DFT results

| Compound | Space group | Theory | Result |
|---|---|---|---|
| W2CSi | P-6m2 | GGA-PBEsol | volume of the unit cell 49.72 Å³; number of atoms in the cell 4 |
| HfY₂K₂Te₆ | C2/m, monoclinic | r²SCAN+rVV10 | volume of the unit cell (22 atoms) 794.6 Å³ |
| AlGaCdTe₄ | C222₁, orthorhombic | r²SCAN+rVV10 | volume of the unit cell 922.6 Å³; number of atoms in the cell 28 |
| wurtzite AgBr | P63mc | r²SCAN | volume of the unit cell 121.8 Å³; number of atoms in the cell 4; volume per atom 30.46 Å³ |
| Tb₂OSeF₂ | P6₃/m, hexagonal | r²SCAN | volume of the unit cell (Z = 6) 578.9 Å³ |
| GaIn₄As₃Bi₂ | R3m, rhombohedral | vdW-DF2 | volume of the unit cell (hexagonal axes, Z = 3) 1070 Å³; volume per atom 35.66 Å³ |
| OsMo₆As | Pm3̄, cubic | GGA-PBE | volume of the unit cell (8 atoms) 123.4 Å³ |
| ZrHfS₄ | P2/m, monoclinic | rev-vdW-DF2 | volume of the unit cell (6 atoms) 136.7 Å³ |